Calculations on tetragonal Mn1 Nb8 (I4/mmm) with r²SCAN yield a volume of the unit cell of 308.8 Å³ and a number of atoms in the cell of 18.
With MACE-MPA-0 (machine-learned potential), we obtain for rhombohedral Co1 Cu4 Ru1 (R-3m) a cell volume (hexagonal axes) of 270.9 Å³ and a number of atoms in the cell of 18.
With GGA-PBE, we obtain for tetragonal Co2 Mg2 N1 (P4/mmm) (remark: not the ground state) a conventional cell volume (Z = 1) of 65.85 Å³ and a volume per atom of 13.17 Å³.
With SevenNet-0 (machine-learned potential), we obtain for cubic Ru3 Ta1 (Pm-3m) a volume of the conventional unit cell of 59.58 Å³ and a number of formula units Z of 1.
Calculations on hexagonal close-packed titanium with PET-MAD-S 1.6 (machine-learned potential) yield a cell volume V of 34.89 Å³ and a number of atoms in the cell of 2.
Calculations on monoclinic Al2 Fe6 Sc1 Ti2 Y1 (Pm) with r²SCAN yield a cell volume (12 atoms) of 182.6 Å³.
With r²SCAN, we obtain for cubic sodium thioantimonite (P213) a unit cell volume of 650.2 Å³ and a number of formula units Z of 4.
With r2SCAN+rVV10, we obtain for half-Heusler ErPdBi a unit cell volume of 287.6 Å³, a number of atoms in the cell of 12 and a volume per atom of 23.97 Å³.
Calculations on tetragonal Co1 Ga5 Li1 (P4/mmm) with r²SCAN yield a volume of the conventional unit cell (Z = 1) of 105.8 Å³.
Calculations on BaPd2Au4 (I4/mmm) with PET-MAD-S 1.6 (machine-learned potential) yield a cell volume V (Z = 2) of 279.4 Å³.
With PBE+D3(BJ), we obtain for Mo2S3Se (P3m1) a unit cell volume of 107.0 Å³ and a number of atoms in the cell of 6.
With SevenNet-l3i5 (machine-learned potential), we obtain for trigonal Al1 As3 Sb2 (P3m1) a unit-cell volume (Z = 1) of 193.5 Å³.
With r²SCAN, we obtain for monoclinic Ba2 Ce1 O6 Th1 (P21/c) a unit cell volume (20 atoms) of 354.4 Å³.
With r²SCAN, we obtain for trigonal Ge3 Mo1 N3 (P-3m1) a cell volume V (Z = 2) of 188.3 Å³.
Calculations on orthorhombic Fe2 Mn1 (Cmcm) with r²SCAN yield a cell volume V of 156.8 Å³ and a number of atoms in the cell of 12.
With r²SCAN, we obtain for monoclinic yttrium oxytungstate (C2/c) a cell volume of 914.4 Å³, a number of atoms in the cell of 72 and a volume per atom of 12.70 Å³.